1. In₂La₆CO (space group Fm3̄m, no. 225): r2SCAN meta-GGA (remark: metallic, and in good metals electrons carry most of the heat) Pugh's ratio B/G 1.56, longitudinal wave speed cL 4.28 km/s, transverse speed of sound 2.52 km/s, average speed of sound 2.79 km/s, θ_Debye 275 K, minimum lattice thermal conductivity 0.57 W/m·K
2. PdScAs (space group Pnma, no. 62): r2SCAN meta-GGA B0 131 GPa
3. TaAg₃S₃Te (space group R3m, no. 160): r2SCAN meta-GGA minimum optical phonon frequency ω_min at the Γ point (imaginary modes negative) 38.49 cm-1, average κL at 300 K 1.804 W/m·K, lattice thermal conductivity perpendicular to the c axis at 300 K 1.875 W/m·K, c-axis phonon thermal conductivity κph at T = 300 K 1.663 W/m·K, lattice thermal conductivity (κxx + κyy + κzz)/3 at 300 K with one isotope per element 1.810 W/m·K
4. cubic VN(100) grown on orthorhombic Sb₂Se₃(101): r²SCAN+rVV10 (remark: this method failed a lab check: work of separation) work of separation W_sep 0.654 J/m²
5. C₁₄H₈N₂ (space group P2₁/c, no. 14): r²SCAN+rVV10 Bader volume averaged over C sites 9.8 Å³, Bader volume averaged over H sites 6.6 Å³, Bader volume averaged over N sites 16.4 Å³
6. AsS (space group F-43m): rev-vdW-DF2 mean density of states in a window of roughly ±0.2 eV centred on EF 0.645 states/eV per atom, average vF 6.769 10⁵ m/s, relative energy vs. the C2/c polymorph 602.2 meV per atom
7. AlZnCuSc (space group F4̄3m, no. 216): r2SCAN meta-GGA stiffness matrix element C11 152 GPa, stiffness matrix element C12 85.3 GPa, stiffness matrix element C44 79.6 GPa
8. WAgCa₂O₆ (space group P2₁/c, no. 14): r2SCAN meta-GGA mh* (4° from a) 2.2 m₀, hole effective mass along b 2.4 m₀, mh* (4° from c*) 8.4 m₀
9. hexagonal GaN(101̄0) grown on SiC(110) [F4̄3m], lattice match 3: r²SCAN+rVV10 work of separation W_sep 2.85 J/m², shortest interatomic distance across the interface 1.59 Å, dipole potential step across the interface -0.875 eV
10. ordered Al₀.₂₅In₀.₇₅OF (space group P3m1, no. 156): r2SCAN meta-GGA B0 125 GPa
11. NbTi₂C₃ (space group Pnma, no. 62): DFT (PBEsol) B0 287 GPa
12. CeCsS₂F (space group P2₁/m, no. 11): r²SCAN+rVV10 shifted to the HSE06 gap calculated E_onset − Eg 0.28 eV, absorption threshold for vertical transitions at α = 10 μm⁻¹ 2.76 eV, α at 589 nm (direct transitions only) 0.00 per μm, ideal solar cell efficiency for a 0.5 μm thick absorber with direct absorption only 8.0 %
13. IrSc₃O (space group Cmcm, no. 63): r2SCAN meta-GGA magnetization M 0.00 μB per atom
14. Pd₃Sr₅ (space group I4/mcm, no. 140): r2SCAN meta-GGA spectral reflectance R(λ) at 450 nm 48 %, spectral reflectance R(λ) at 550 nm 48 %, spectral reflectance R(λ) at 633 nm 53 %, spectral reflectance R(λ) at 650 nm 54 %
15. P-4m2 AlGaAs2(001) [zincblende (100)] on P42/nmc HfO2(001): r²SCAN+rVV10 work of separation W_sep 0.50 J/m², shortest interatomic distance across the interface 1.97 Å, dipole potential step across the interface 0.57 eV
16. HgI₂O₆ (space group P2₁, no. 4): r²SCAN+rVV10 and r²SCAN maximum thickness-shear electromechanical coupling coefficient k² 3.1 %, thin-film piezo coefficient e31f (max.) 0.38 C m⁻², energy harvesting figure of merit in the optimum orientation 1.1 GPa
17. B20 MnSi (space group P2₁3, no. 198): PET-OMATPES (a learned potential that was trained on r²SCAN), at its own relaxed structure and not DFT's E_form -0.39 eV per atom [experiment: formation enthalpy -60.2 kJ/mol]
18. Zn₅CdS₄Se₂ (space group P3m1, no. 156), +2.25% [112̄0]/[11̄00] shear strain: r2SCAN meta-GGA (remark: without LO-TO splitting) maximum zone-center phonon frequency (no LO-TO splitting) 335 cm-1
19. orthorhombic MgB₇(010) grown on tetragonal CuInS₂(101): r²SCAN+rVV10 work of separation W_sep 2.10 J/m², shortest interatomic distance across the interface 1.93 Å, dipole potential step across the interface -1.67 eV
20. La₄N₂Se₃ (space group C2/c, no. 15): r²SCAN+rVV10 with HSE06 band edges p-type pinning level above the valence band edge 0.84 eV, EC − EF at the n-type dopability limit -0.80 eV
21. Ga2TaSbO8 (space group Cmmm), neutral Ga vacancy, 24-atom cell: DFT-LDA net spin magnetization integrated over the cell 2.993 μB, maximum local spin moment 0.576 μB
22. TlIrSm₄ (space group F4̄3m, no. 216): r2SCAN meta-GGA calculated density 9.84 g cm⁻³, energy above the convex hull of competing phases 10 meV per atom, Fermi-level density of states 0.69 per eV per atom
23. ScNbAs (space group Pnma): r2SCAN meta-GGA EFG tensor eigenvalue Vzz for Sc 0.85 ×10²¹ V/m², (Vxx − Vyy)/Vzz at the Sc site 0.63, Sc quadrupolar coupling magnitude 4.50 MHz, highest NQR transition frequency for Sc 0.924 MHz, EFG tensor eigenvalue Vzz for Nb -3.20 ×10²¹ V/m², (Vxx − Vyy)/Vzz at the Nb site 0.23
24. CaMgSb (space group P4/nmm): r²SCAN+rVV10 mean atomic volume 26.6 Å³/atom
25. CoErH₆ (space group R3̄m, no. 166): r2SCAN meta-GGA (remark: 4f levels left out) energy above hull (E_hull) 2 meV per atom, calculated density 6.78 g cm⁻³
26. SnMnBa₂Te₅ (space group Cmc2₁, no. 36): HSE06 hybrid DFT calculated direct gap Eg^dir 0.38 eV
27. LaBi2 (space group Cmce): r2SCAN meta-GGA α²F-weighted log-average phonon energy from r2SCAN 7.0 meV, λ⟨ω²⟩ 26 meV²
28. hexagonal Y₂O₂S (space group P3̄m1, no. 164): r2SCAN meta-GGA pressure coefficient of the band gap dE_g/dP 19.7 meV/GPa, calculated volumetric deformation potential of the energy gap -2.49 eV, calculated volume deformation potential of the minimum direct band gap -2.91 eV, B 127 GPa
29. AgCa₂Si₂ (space group C2/m, no. 12): r2SCAN meta-GGA magnetization M 0.00 μB per atom
30. SnCr₂CdO₆ (space group R3, no. 146): r²SCAN+U energy above hull (E_hull) 75 meV per atom, calculated density 6.47 g cm⁻³, SOC-corrected formation energy -1.995 eV per atom
31. TiWSi₃C₅ (space group P3m1, no. 156): PET-OMat-S (machine-learned potential) mean atomic volume 11.6 Å³/atom
32. AmNaRb₂Br₆ (space group Fm3̄m, no. 225): r²SCAN+rVV10 energy above hull (E_hull) 59 meV per atom, E_coh per atom 3.32 eV per atom, calculated density 4.27 g cm⁻³, SOC-corrected formation energy -1.896 eV per atom